Calculated properties

* LiCo2O3 (C2/m): hybrid DFT (HSE06) unit cell volume 204.7 Å³, number of formula units Z 4
* In3B2AsSb4 (Imm2): DFT (PBEsol) unit cell volume 518.7 Å³, number of formula units Z 2
* MnCo2Pd3Ni6 (Pm): PET-OMat-S (machine-learned potential) unit cell volume 147.2 Å³, number of atoms in the cell 12
* MgLaAu2Zn2 (C2/m): hybrid DFT (HSE06) unit cell volume (12 atoms) 249.2 Å³, volume per atom 20.76 Å³
* TaNbSi2 (Immm): DFT (r2SCAN) unit cell volume 125.0 Å³, number of formula units Z 2, volume per atom 15.62 Å³
* NiAg (P-6m2): DFT (PBE) unit cell volume 28.77 Å³, number of atoms in the cell 2
* MoW3S7Se (P3m1): rev-vdW-DF2 unit cell volume (12 atoms) 219.0 Å³
* CaAg2GeS3Se (P21): DFT (r2SCAN) unit cell volume (16 atoms) 381.8 Å³, volume per atom 23.86 Å³
* BaSr2Pb3O9 (P4/mmm): DFT (PBEsol) unit cell volume (15 atoms) 230.1 Å³, volume per atom 15.34 Å³
* SrIn2AsP (P-3m1): r2SCAN+rVV10 unit cell volume (Z = 2) 270.7 Å³
* rock-salt YS (Fm-3m): DFT (PBEsol) unit cell volume (8 atoms) 162.2 Å³
* cubic SrZrO3: PET-OMAD-S (machine-learned potential) unit cell volume 70.33 Å³, number of formula units Z 1, volume per atom 14.07 Å³
* SrAgAl3Ga3 (P4mm): DFT (PBEsol) unit cell volume 159.9 Å³, number of atoms in the cell 8
* BiScO3 (P4mm): DFT (PBEsol) unit cell volume (5 atoms) 71.23 Å³
* Cd6S5Te (P1): DFT (PBEsol) unit cell volume 314.9 Å³, number of atoms in the cell 12
* Ba4F4I3Cl (I4mm): DFT (PBEsol) unit cell volume 655.0 Å³, number of formula units Z 2
* Ca3PbSe4 (Pmmm): MACE-MPA-0 (machine-learned potential) unit cell volume (Z = 1) 221.5 Å³
* MoP (P63/mmc): PET-OMat-S (machine-learned potential) unit cell volume 116.1 Å³, number of atoms in the cell 8
* IrAg3 (Cmmm): vdW-DF3-opt2 unit cell volume (Z = 2) 128.8 Å³
* Cu2AlBSe4 (I-4): r2SCAN0 unit cell volume (Z = 2) 305.4 Å³, volume per atom 19.09 Å³
* Rb2LiAgTeS (P2/m): HSE06+D3 unit cell volume (12 atoms) 318.2 Å³
* FrLi3Cl4 (Cmcm): DFT (r2SCAN) unit cell volume (32 atoms) 746.9 Å³, volume per atom 23.34 Å³
* Fr4CuBr3 (Cmmm): DFT (r2SCAN) unit cell volume 834.7 Å³, number of formula units Z 2, volume per atom 52.17 Å³
* CsAlSe2 (C2/c): DFT (PBEsol) unit cell volume 530.9 Å³, number of atoms in the cell 16